DFT-r2SCAN run on Ba5Bi3O11 in Amm2 finished: Ba 5d partial density of states at the Fermi level per eV per Ba atom = 0.004, Bi 6s partial density of states at the Fermi level per eV per Bi atom = 0.038, Bi 6p partial density of states at the Fermi level per eV per Bi atom = 0.009, O 2p partial density of states at the Fermi level per eV per O atom = 0.029